First-principles data

Formula & Space group & Method & Mean Bader charge (Ti) [e] & Mean Bader charge (Fe) [e] & Mean Bader charge (Pd) [e] & Mean Bader charge (Cu) [e] & Mean Bader charge (Al) [e] \\
\hline
Al2 Cu2 Fe1 Pd1 Ti2 & P-4m2 & r²SCAN & 1.35 & -1.41 & -1.86 & -1.02 & 1.30 \\